Formula	Space group	Case	Functional	Direction-averaged lattice thermal conductivity at room temperature from the phonon BTE with a machine-learning interatomic potential [W m-1 K-1]	Lattice thermal conductivity along the most conductive direction at room temperature from the Boltzmann transport equation with a machine-learned potential [W m-1 K-1]	Smallest eigenvalue of κ_lat (ML potential, phonon BTE, T = 300 K) [W m-1 K-1]	κL,max/κL,min at room temperature (MLIP, BTE)	Mean lattice contribution to the thermal conductivity at room temperature with all elements monoisotopic (Boltzmann equation, machine-learnt potential) [W m-1 K-1]	Mean relative phonon linewidth at room temperature (BTE, machine-learning potential) [%]	expt.
ZrSiO4	I41/amd	temperature: 300	Boltzmann equation in PET-MAD, on a structure that the potential relaxed and DFT didn't	23.35	29.64	20.20	1.47	23.89	0.79	thermal conductivity = 5.02 W/(m K) (zircon, ceramic, 298 K)
Hf₂InNa₂N₄F	R-3m, #166	temperature: 300	Boltzmann equation in PET-MAD, on a structure that the potential relaxed and DFT didn't	10.47	14.72	1.96	7.51	10.52	1.77	-
YBO3	R-3c	temperature: 300, grain: 20	Boltzmann equation in PET-MAD, on a structure that the potential relaxed and DFT didn't	6.88	7.25	6.70	1.08	6.97	1.90	-
HfRbCsO₃	C2/c, #15	temperature: 300	Boltzmann equation in PET-MAD, on a structure that the potential relaxed and DFT didn't	1.16	1.84	0.77	2.39	1.17	3.80	-
Fe₂MgLu₂H₁₂	P-4m2, #115	temperature: 300	Boltzmann equation in PET-MAD, on a structure that the potential relaxed and DFT didn't	6.19	6.69	5.19	1.29	6.22	3.40	-
Sn₃Ca₂O₈	R-3m, #166	temperature: 300	Boltzmann equation in PET-MAD, on a structure that the potential relaxed and DFT didn't	15.09	17.63	9.99	1.76	15.56	1.02	-
Pb₂Cs₂O₃	I2₁3, #199	temperature: 300	Boltzmann equation in PET-MAD, on a structure that the potential relaxed and DFT didn't	0.94	0.94	0.94	1.00	0.94	5.88	-